- CmAs (space group Fm-3m): r2SCAN+rVV10 interband ε2 at 0.5 eV 11, interband ε2 at 0.75 eV 13, interband ε2 at 1 eV 10, interband ε2 at 1.25 eV 10, interband ε2 at 1.5 eV 10, interband ε2 at 2 eV 9.7
- monoclinic Pt4ZnSi3 (space group Pm): r2SCAN interband ε2 at 0.5 eV 17, interband ε2 at 0.75 eV 9.6, interband ε2 at 1 eV 9.4, interband ε2 at 1.25 eV 12, interband ε2 at 1.5 eV 15, interband ε2 at 2 eV 18
- orthorhombic ScRuCuIn (space group Pmmm): r2SCAN interband ε2 at 3 eV 17, interband ε2 at 5 eV 9.3
- orthorhombic HfNb2C3 (space group Immm): r2SCAN interband ε2 at 3 eV 7.8, interband ε2 at 5 eV 12
- Mg5In2Sn (space group Immm): r2SCAN interband ε2 at 3 eV 9.0, interband ε2 at 5 eV 1.4
- hexagonal Zr2Cu3Al (space group P63/mmc): r2SCAN interband ε2 at 0.5 eV 60, interband ε2 at 0.75 eV 44, interband ε2 at 1 eV 45, interband ε2 at 1.25 eV 37, interband ε2 at 1.5 eV 27, interband ε2 at 2 eV 19
- SrSn (space group Cmcm): r2SCAN interband ε2 at 3 eV 16, interband ε2 at 5 eV 5.6
- orthorhombic Ni3PtZn4 (space group Pmmm): r2SCAN interband ε2 at 3 eV 8.5, interband ε2 at 5 eV 9.3
- orthorhombic Pd4Sn (space group Fdd2): r2SCAN interband ε2 at 0.5 eV 70, interband ε2 at 0.75 eV 38, interband ε2 at 1 eV 32, interband ε2 at 1.25 eV 27, interband ε2 at 1.5 eV 22, interband ε2 at 2 eV 18
- cubic MgHfNiRh (space group F-43m): r2SCAN interband ε2 at 0.5 eV 65, interband ε2 at 0.75 eV 43, interband ε2 at 1 eV 18, interband ε2 at 1.25 eV 12, interband ε2 at 1.5 eV 8.7, interband ε2 at 2 eV 8.3
- rhombohedral RuPt2Sn4 (space group R-3m): r2SCAN interband ε2 at 3 eV 16, interband ε2 at 5 eV 8.0
- Nb2NiPd (space group P4/mmm): r2SCAN interband ε2 at 0.5 eV 52, interband ε2 at 0.75 eV 49, interband ε2 at 1 eV 49, interband ε2 at 1.25 eV 46, interband ε2 at 1.5 eV 40, interband ε2 at 2 eV 20